Computed values

Compound; Symmetry; Case; Method; Remark; HSE06 average phonon linewidth-to-frequency ratio at room temperature [%]; Wave-like tunneling fraction of κL at room temperature from the Boltzmann transport equation with HSE06 [%]
trigonal molybdenum sesquioxide; P-31c; temperature: 300; Boltzmann equation in the hybrid HSE06; relaxed again to an a axis 8% shorter than its try's; 1.6; 7.44